[r2SCAN with spin–orbit coupling] Ca2ZnP2 (space group Cmc2_1, orthorhombic), holes: maximum power factor per unit relaxation time (PF/τ) at 300 K = 7.2 ×10¹⁰ W/(m K² s), maximum power factor per unit relaxation time (PF/τ) at 600 K = 23 ×10¹⁰ W/(m K² s), maximum power factor per unit relaxation time (PF/τ) at 900 K = 40 ×10¹⁰ W/(m K² s)
[r2SCAN with spin–orbit coupling] Sr2CeO4 (space group Pbam), holes: maximum power factor per unit relaxation time (PF/τ) at 300 K = 5.8 ×10¹⁰ W/(m K² s), maximum power factor per unit relaxation time (PF/τ) at 600 K = 7.9 ×10¹⁰ W/(m K² s), maximum power factor per unit relaxation time (PF/τ) at 900 K = 7.4 ×10¹⁰ W/(m K² s)
[HSE06 with spin–orbit coupling] K2PdP2 (space group Cmcm, orthorhombic), electrons: maximum power factor per unit relaxation time (PF/τ) at 300 K = 29 ×10¹⁰ W/(m K² s), maximum power factor per unit relaxation time (PF/τ) at 600 K = 53 ×10¹⁰ W/(m K² s), maximum power factor per unit relaxation time (PF/τ) at 900 K = 68 ×10¹⁰ W/(m K² s)
[HSE06 with spin–orbit coupling] La3Ga3Al2SnO14 (space group P321, trigonal), holes: maximum power factor per unit relaxation time (PF/τ) at 300 K = 12 ×10¹⁰ W/(m K² s), maximum power factor per unit relaxation time (PF/τ) at 600 K = 14 ×10¹⁰ W/(m K² s), maximum power factor per unit relaxation time (PF/τ) at 900 K = 14 ×10¹⁰ W/(m K² s)
[r2SCAN with spin–orbit coupling] Ge3F8 (space group P2_1/c, monoclinic), holes: maximum power factor per unit relaxation time (PF/τ) at 300 K = 8.5 ×10¹⁰ W/(m K² s), maximum power factor per unit relaxation time (PF/τ) at 600 K = 15 ×10¹⁰ W/(m K² s), maximum power factor per unit relaxation time (PF/τ) at 900 K = 19 ×10¹⁰ W/(m K² s)
[HSE06 with spin–orbit coupling] β-Ag2MoO4, electrons: maximum power factor per unit relaxation time (PF/τ) at 300 K = 11 ×10¹⁰ W/(m K² s), maximum power factor per unit relaxation time (PF/τ) at 600 K = 21 ×10¹⁰ W/(m K² s), maximum power factor per unit relaxation time (PF/τ) at 900 K = 29 ×10¹⁰ W/(m K² s)
[HSE06 with spin–orbit coupling] Pb2HgO2Cl2 (space group C2/m), electrons: peak thermoelectric power factor per relaxation time at 300 K for a thermopower magnitude of 100 μV/K or more = 3.6 ×10¹⁰ W/(m K² s)
[r2SCAN with spin–orbit coupling] YAB (YAl3(BO3)4) (space group R32), holes (remark: The holes are so heavy that they may hop rather than move in bands, which the calculation assumes): maximum power factor per unit relaxation time (PF/τ) at 300 K = 2.6 ×10¹⁰ W/(m K² s), maximum power factor per unit relaxation time (PF/τ) at 600 K = 4.4 ×10¹⁰ W/(m K² s), maximum power factor per unit relaxation time (PF/τ) at 900 K = 8.1 ×10¹⁰ W/(m K² s)
[HSE06 with spin–orbit coupling] B1 NaI, electrons: maximum power factor per unit relaxation time (PF/τ) at 300 K = 2.1 ×10¹⁰ W/(m K² s), maximum power factor per unit relaxation time (PF/τ) at 600 K = 5.9 ×10¹⁰ W/(m K² s), maximum power factor per unit relaxation time (PF/τ) at 900 K = 11 ×10¹⁰ W/(m K² s)
[r2SCAN with spin–orbit coupling] Y2ZnS4 (space group Fd-3m, cubic), holes (remark: The undoped crystal's own electrons and holes change the coefficient by 10 μV/K or more up to 10¹⁸ per cm³ at 900 K, and the second set's often at heavier doping and lower temperature too. Those values hang on the gap, and on giving electrons and holes the same relaxation time. r2SCAN usually makes a gap too narrow. HSE06 gives these bands a gap of 1.61 eV): peak thermoelectric power factor per relaxation time at 300 K for a thermopower magnitude of 100 μV/K or more = 11 ×10¹⁰ W/(m K² s)
[r2SCAN with spin–orbit coupling] YCuHfS4 (space group Imma, orthorhombic), electrons (remark: The undoped crystal's own electrons and holes change the coefficient by 10 μV/K or more up to 10¹⁹ per cm³ at 600 K and up to 10¹⁹ at 900 K, and the second set's often at heavier doping and lower temperature too. Those values hang on the gap, and on giving electrons and holes the same relaxation time. r2SCAN usually makes a gap too narrow. HSE06 gives these bands a gap of 0.99 eV): peak thermoelectric power factor per relaxation time at 300 K for a thermopower magnitude of 100 μV/K or more = 1.8 ×10¹⁰ W/(m K² s), peak thermoelectric power factor per relaxation time at 600 K for a thermopower magnitude of 100 μV/K or more = 5.3 ×10¹⁰ W/(m K² s), peak thermoelectric power factor per relaxation time at 900 K for a thermopower magnitude of 100 μV/K or more = 16 ×10¹⁰ W/(m K² s)
[HSE06 with spin–orbit coupling] InGa3O6 (space group Cm), holes: maximum power factor per unit relaxation time (PF/τ) at 300 K = 22 ×10¹⁰ W/(m K² s), maximum power factor per unit relaxation time (PF/τ) at 600 K = 35 ×10¹⁰ W/(m K² s), maximum power factor per unit relaxation time (PF/τ) at 900 K = 45 ×10¹⁰ W/(m K² s)
[r2SCAN with spin–orbit coupling] trirutile-type Li2TiF6, electrons (remark: The electrons are so heavy that they may hop rather than move in bands, which the calculation assumes): maximum power factor per unit relaxation time (PF/τ) at 300 K = 3.5 ×10¹⁰ W/(m K² s), maximum power factor per unit relaxation time (PF/τ) at 600 K = 2.5 ×10¹⁰ W/(m K² s), maximum power factor per unit relaxation time (PF/τ) at 900 K = 1.9 ×10¹⁰ W/(m K² s)
[HSE06 with spin–orbit coupling] ordered Ba0.5Sr0.5Te2 (space group P4/nbm, tetragonal), electrons: maximum power factor per unit relaxation time (PF/τ) at 300 K = 32 ×10¹⁰ W/(m K² s), maximum power factor per unit relaxation time (PF/τ) at 600 K = 90 ×10¹⁰ W/(m K² s), maximum power factor per unit relaxation time (PF/τ) at 900 K = 130 ×10¹⁰ W/(m K² s)
[r2SCAN with spin–orbit coupling] Mg2OS (space group Pmmn, orthorhombic), electrons: maximum power factor per unit relaxation time (PF/τ) at 300 K = 4.7 ×10¹⁰ W/(m K² s), maximum power factor per unit relaxation time (PF/τ) at 600 K = 17 ×10¹⁰ W/(m K² s), maximum power factor per unit relaxation time (PF/τ) at 900 K = 37 ×10¹⁰ W/(m K² s)
[HSE06 with spin–orbit coupling] orthorhombic ZnSiN2, electrons: maximum power factor per unit relaxation time (PF/τ) at 300 K = 2.4 ×10¹⁰ W/(m K² s), maximum power factor per unit relaxation time (PF/τ) at 600 K = 6.7 ×10¹⁰ W/(m K² s), maximum power factor per unit relaxation time (PF/τ) at 900 K = 12 ×10¹⁰ W/(m K² s)